DFT results

r2SCAN+DMFT at 600 K with a fixed double counting run on orthorhombic V3SiN in Cmcm, #63 finished: DMFT magnetic-ion character of the band-edge states (lesser of the two edge values, 0 if there is no gap or a broad band defines it) = 0.00 %, electronic heat capacity coefficient by DMFT = 8.25 mJ/(mol K²)